First-principles data

At the r²SCAN level, LiMnSnS4 (space group P4122, #91) shows a density of 3.62 g/cm³, an energy above competing phases of 14 meV/atom and a cohesive energy of 3.72 eV/atom.
At the r²SCAN level, LiMgTa4O12 (space group Pmmm) shows a density of 7.50 g/cm³, an energy above competing phases of 83 meV/atom and a cohesive energy of 6.75 eV/atom.